Co3Fe5 in Im-3m
functional: r2SCAN, quasi-harmonic to first order, at constant pressure, with the electrons' part, if any
heat capacity at constant pressure at 300 K by r2SCAN: 183.2 J/(mol K)

Sc3Te4 in I4/mmm
functional: r2SCAN, quasi-harmonic to first order, at constant pressure, with the electrons' part, if any
heat capacity at constant pressure at 300 K by r2SCAN: 172.9 J/(mol K)

Ni2Co7 in P-31m
functional: r2SCAN, quasi-harmonic to first order, at constant pressure, with the electrons' part, if any
heat capacity at constant pressure at 300 K by r2SCAN: 217.8 J/(mol K)

AlFe3 in Fm-3m
functional: r2SCAN, quasi-harmonic to first order, at constant pressure, with the electrons' part, if any
heat capacity at constant pressure at 300 K by r2SCAN: 94.4 J/(mol K)

NiCoSi4 in R-3m
functional: r2SCAN, quasi-harmonic to first order, at constant pressure, with the electrons' part, if any
heat capacity at constant pressure at 300 K by r2SCAN: 127.8 J/(mol K)

monoclinic NbInO4
functional: r2SCAN, quasi-harmonic to first order, at constant pressure, with the electrons' part, if any
heat capacity at constant pressure at 300 K by r2SCAN: 114.6 J/(mol K)

Cr4GeSe8 in F-43m
functional: r2SCAN, quasi-harmonic to first order, at constant pressure, with the electrons' part, if any
heat capacity at constant pressure at 300 K by r2SCAN: 309 J/(mol K)

BeHg3Se4 in I-42m
functional: r2SCAN, quasi-harmonic to first order, at constant pressure, with the electrons' part, if any
heat capacity at constant pressure at 300 K by r2SCAN: 188.0 J/(mol K)

V2Li6O7 in P-1
functional: r2SCAN, quasi-harmonic to first order, at constant pressure, with the electrons' part, if any
heat capacity at constant pressure at 300 K by r2SCAN: 279 J/(mol K)

Al4LuLa in F-43m
functional: r2SCAN+rVV10, quasi-harmonic to first order, at constant pressure, with the electrons' part, if any
heat capacity at constant pressure at 300 K by r2SCAN: 142.8 J/(mol K)

sodalite-type Al6Ca4O13
functional: r2SCAN, quasi-harmonic to first order, at constant pressure, with the electrons' part, if any
heat capacity at constant pressure at 300 K by r2SCAN: 400 J/(mol K)

NaN3 in I4/mcm
functional: r2SCAN, quasi-harmonic to first order, at constant pressure, with the electrons' part, if any
heat capacity at constant pressure at 300 K by r2SCAN: 77.6 J/(mol K)
experiment: NaN3 (R-3m): heat capacity 76.61 J/(mol K) (298 K)